DFT results

rhombohedral Y2Au15In2 (R-3m) was studied in r2SCAN meta-GGA, where its reflectance at 450 nm equals 50 %, its reflectance at 550 nm equals 61 %, its reflectance at 633 nm equals 68 % and its reflectance at 650 nm equals 69 %.
monoclinic Y4Ga2O9 (P2_1/c) was studied in HSE06 hybrid DFT, where its calculated VBM–CBM gap equals 5.34 eV.
Within r2SCAN meta-GGA, the (01-12) surface of GaAlF6 (R-3) (ending in F over 2 F, from the bulk band edges) is found to have a surface electron affinity of 4.79 eV.
In the lab, unstrained Cu2CdSnS4 (tetragonal, I-42m) shows a band gap of 1.4 eV. černýite (Cu2CdSnS4) (uniaxially strained by +1% along [110]) was studied in HSE06 hybrid DFT, where its calculated VBM–CBM gap equals 1.20 eV.
Within r2SCAN meta-GGA, a (100) slab of tetragonal AlPO4 (I4_1) is found to have a surface energy per unit area of 0.16 J/m2.
Within r2SCAN+rVV10, rhombohedral BiSn2S4 (R-3m) is found to have a ρλ figure of merit along the worst transport axis of 25.9 ×10⁻¹⁶ Ω m².
Sn on Ga's site next to a vacancy of N in wurtzite GaN (P63mc) was studied in r2SCAN meta-GGA, where its E_b ((Sn_Ga-V_N)²⁺ formed from Sn_Ga⁺ + V_N⁺, positive means attraction) equals 0.34 eV, its E_b ((Sn_Ga-V_N)⁺ formed from Sn_Ga⁺ + V_N⁰, positive means attraction) equals 0.92 eV and its E_b ((Sn_Ga-V_N)⁰ formed from Sn_Ga⁺ + V_N⁻, positive means attraction) equals 1.53 eV.
Within HSE06 hybrid DFT, a S substitutional on Hf (SHf) in non-crystalline HfO2 (mean value for the sites sampled) (remark: this method missed its lab check; a learned potential made the glass; often inside a band) is found to have an ε_vert(+1→+2) − E_VBM of -0.08 eV and a vertical defect level below E_c, charge state +1 to +2 of 5.70 eV.
RhGe on GaN(000-1) was studied in r2SCAN with HSE06 band edges (remark: this method failed its lab check), where its Schottky barrier to the conduction band equals 1.13 eV and its Schottky barrier to the valence band equals 2.02 eV.
tetragonal Hf3Pt5 (P4/mmm) was studied in r2SCAN meta-GGA, where its volume-normalised absorption cross-section of a small spherical particle in water over 400–700 nm equals 10 μm²/μm³ and its volume-normalised absorption cross-section of a small spherical particle in water over 700–1350 nm equals 9.3 μm²/μm³.
Within r2SCAN meta-GGA, Hf2ON2 (P1) is found to have a hole mass m_h at 13 degrees from [110] of 3.2 m_0, a hole mass m_h at 12 degrees from [101] of 4.1 m_0 and a hole mass m_h at 6 degrees from [011] of 5.0 m_0.
Ti2PbO (Cmcm) was studied in r2SCAN meta-GGA, where its crystal density equals 7.77 g/cc, its decomposition energy ΔE_d (compound minus competing phases) equals 197 meV per atom, its cohesive energy per atom equals 5.05 eV/atom and its electronic density of states at the Fermi level N(E_F) equals 0.51 per eV per atom.
A N substitutional on Te (NTe) in tetragonal Ga2GeTe (I-42d) was studied in r2SCAN+rVV10 with HSE06 band edges, where its (0/-) thermodynamic transition level above the valence band edge equals 0.01 eV and its (0/-) thermodynamic transition level below the conduction band edge equals 1.12 eV.
orthorhombic Sc2Ni2Sn (Cmmm) was studied in r2SCAN meta-GGA, where its interband contribution to ε_2 at 3 eV equals 15 and its interband contribution to ε_2 at 5 eV equals 8.3.
rhombohedral Th2H2TeS2 (R-3m) was studied in r2SCAN+rVV10, where its formation energy relative to the convex hull equals 47 meV per atom, its cohesive energy per atom equals 5.26 eV/atom, its crystal density equals 7.20 g/cc and its spin-orbit-corrected formation energy per atom equals -1.539 eV/atom.
Within r2SCAN meta-GGA, KSiON (Ima2) is found to have a modulus of rigidity (G) of 63 GPa and a Young's modulus (Y) of 158 GPa.